DFT-PBEsol gives Pb2HfTiO6 (Fm-3m) a bulk modulus K of 186 GPa.
DFT-r2SCAN predicts that Bi4Ru6O19 (P1) has a bulk modulus K of 81 GPa.
DFT-r2SCAN gives YRh8P2 (C2/m) a bulk modulus K of 219 GPa.
r²SCAN+rVV10 predicts that AgGaP2S6 (C2) has a bulk modulus K of 35 GPa.
DFT-r2SCAN gives Zr5O2N (C2/c) a bulk modulus K of 183 GPa.
DFT-r2SCAN gives CaSc3Ga4 (P4/mmm) a bulk modulus K of 71 GPa.
r²SCAN+rVV10 gives NiZrSnS3 (Cmcm) a bulk modulus K of 41 GPa.
DFT-r2SCAN predicts that Ti3GeO8 (C222) has a bulk modulus K of 200 GPa.
r²SCAN+U gives SrMoO3 (P4/mmm) a bulk modulus K of 183 GPa.
r²SCAN+rVV10 predicts that Cu16Cd8Sn7MoTe24Se7F (Cm) has a bulk modulus K of 48 GPa.
revTPSS gives rock-salt YS a bulk modulus K of 98 GPa. As measured, it has a bulk modulus of 93 GPa.
DFT-r2SCAN gives Cr2RuC (R3m) a bulk modulus K of 226 GPa.
MACE-MPA-0 (machine-learned potential) predicts that NaScPb2O6 (R3) has a bulk modulus K of 95 GPa.
DFT-r2SCAN predicts that TiMoN2 (Pmmn) has a bulk modulus K of 331 GPa.
DFT-r2SCAN gives LaNb4S8 (P6_3/mmc) a bulk modulus K of 72 GPa.
DFT-r2SCAN gives Mg2Ta2O7 (P-1) a bulk modulus K of 120 GPa.